First-principles data

At the a dielectric-dependent hybrid+SOC level, the β-Ga1.25Al0.75O3/β-Ga0.5Al1.5O3 interface, strained to β-Ga1.25Al0.75O3 (010) shows a conduction band offset (β-Ga0.5Al1.5O3 relative to β-Ga1.25Al0.75O3) of 0.731 eV, a calculated bandgap of β-Ga1.25Al0.75O3 of 5.97 eV and a calculated bandgap of β-Ga0.5Al1.5O3 of 6.86 eV. At the HSE06+SOC level, GaP/GaAs on AlAs0.5P0.5(001) shows a conduction band offset (GaAs relative to GaP) of 0.000 eV, a valence band offset (GaP relative to GaAs) of -0.459 eV, a calculated bandgap of GaP of 1.849 eV and a calculated bandgap of GaAs of 1.390 eV. At the HSE06+SOC level, the germanium/Ge0.40625Si0.59375 interface, strained to Ge (001) shows a conduction band offset (Ge0.40625Si0.59375 relative to Ge) of -0.432 eV, a valence band offset (Ge relative to Ge0.40625Si0.59375) of 0.330 eV, a calculated bandgap of Ge of 0.716 eV and a calculated bandgap of Ge0.40625Si0.59375 of 0.614 eV. At the HSE06+SOC level, InP0.5Sb0.5/InAs on InAs(001) shows a conduction band offset (InAs relative to InP0.5Sb0.5) of -0.496 eV, a valence band offset (InP0.5Sb0.5 relative to InAs) of 0.318 eV, a calculated bandgap of InP0.5Sb0.5 of 0.478 eV and a calculated bandgap of InAs of 0.300 eV. According to HSE06+SOC, the indium phosphide/CdSe0.1875S0.8125 interface, strained to InP (110) (remark: this method failed a lab check: barrier for electrons) has a conduction band offset (CdSe0.1875S0.8125 relative to InP) of -0.208 eV. According to a dielectric-dependent hybrid+SOC, the KSb0.5Nb0.5O3/silver niobate interface, strained to Y0.5Bi0.5ScO3 (001) (remark: this method failed a lab check: barrier for electrons) has a conduction band offset (AgNbO3 relative to KSb0.5Nb0.5O3) of -1.12 eV. According to a dielectric-dependent hybrid+SOC, the potassium niobate/Na0.5K0.5TaO3 interface, strained to SrTiO3 (001) (remark: this method failed a lab check: barrier for electrons) has a conduction band offset (Na0.5K0.5TaO3 relative to KNbO3) of 0.858 eV. At the a dielectric-dependent hybrid+SOC level, BiAl0.75Lu0.25O3/KTa0.75Sb0.25O3 on KTa0.75Sb0.25O3(001) (remark: this method failed a lab check: barrier for electrons) shows a conduction band offset (KTa0.75Sb0.25O3 relative to BiAl0.75Lu0.25O3) of 0.408 eV.